DFT (r2SCAN) predicts that Hf2PS (P-6m2) has a total spin moment of 0.7 μB/formula unit.
DFT-PBE gives Heusler MnCo2Ga a total spin moment of 4.11 μB/formula unit.
DFT (r2SCAN) gives RbHClF (Cm) a total spin moment per formula unit of 0.00 μB.
DFT-PBEsol predicts that BaIrH6 (R-3m) (remark: another spin order may be lower) has a net magnetic moment of 0.87 μB/formula unit.
DFT (r2SCAN) predicts that Sr2MnSbO6 (I4/mmm) (remark: other calculations of this phase find no net moment) has a net moment per formula unit of 4.0 μB.
r2SCAN+U predicts that VWO4 (Pbcn) has a net magnetic moment of 3.0 μB per formula unit.
DFT (r2SCAN) gives BaO (P4_2/mnm) a net magnetic moment of 0.00 μB per formula unit.
HSE12 gives CoPtMn2 (I-4m2) (remark: another spin order may be lower) a total spin moment of 10.95 μB/formula unit.
WC gives FePt3Mg2 (P4/mmm) (remark: another spin order may be lower) a magnetic moment of 3.65 μB/formula unit.
DFT (r2SCAN) predicts that Gd4Hf3O12 (P-1) has a net moment per formula unit of 0.00 μB.
DFT-PBEsol gives Co2B (Pnma) a magnetic moment of 1.33 μB/formula unit.
r2SCANh predicts that C15 ZrCr2 (Fd-3m) has a magnetic moment of 0.11 μB/formula unit.